{"compound": "Fr5IBr4", "space_group": "Immm", "method": "r²SCAN+rVV10", "conventional cell volume [Å³]": 1039, "number of formula units Z": 2}
{"compound": "cubic strontium stannate", "space_group": "Pm-3m", "method": "revPBE", "unit cell volume (5 atoms) [Å³]": 71.85}
{"compound": "Li2MgB4H", "space_group": "R-3m", "method": "r2SCAN meta-GGA", "volume of the conventional unit cell (hexagonal axes, 24 atoms) [Å³]": 223.0, "volume per atom [Å³]": 9.290}
{"compound": "PdP2", "space_group": "C2/c", "method": "HSE06+D3", "volume of the conventional unit cell (12 atoms) [Å³]": 191.0, "volume per atom [Å³]": 15.92}
{"compound": "thiourea (CH4N2S)", "space_group": "Pnma", "method": "HSE06+D3", "unit cell volume [Å³]": 348.6, "number of formula units Z": 4, "volume per atom [Å³]": 10.89}
{"compound": "TaHfCN", "space_group": "R3m", "method": "HISS", "conventional cell volume (hexagonal axes) [Å³]": 135.2, "number of formula units Z": 3}
{"compound": "MnFeGa intermetallic", "space_group": "Pnma", "method": "r2SCAN meta-GGA", "cell volume (Z = 4) [Å³]": 158.4}
{"compound": "tin carbide Sn2C", "space_group": "Fm-3m", "method": "r2SCAN meta-GGA", "volume of the conventional unit cell [Å³]": 251.5, "number of atoms in the cell": 12}